Calculated properties

Within r2SCAN meta-GGA, Y2Ti3O7S2 (Cmc21, #36) is found to have an electron self-trapping energy of 0.07 eV and a depth of the self-trapped electron's level of 0.44 eV.
Within r2SCAN meta-GGA, magnesium wolframate (MgWO4) (C2/m, #12) is found to have an electron self-trapping energy of 0.98 eV, a depth of the self-trapped electron's level of 2.26 eV and a depth of the level of an electron self-trapped on W of 2.26 eV.